1. Zr4RhIr (space group I422, no. 97), (211) surface, Rh-terminated, with Zr beneath: DFT (r2SCAN) workfunction 3.94 eV
2. HfSn(BO3)2 (space group R-3): DFT (r2SCAN) average Bader volume of Hf 9.9 Å^3, average Bader volume of Sn 19.6 Å^3, average Bader volume of B 1.6 Å^3, average Bader volume of O 14.6 Å^3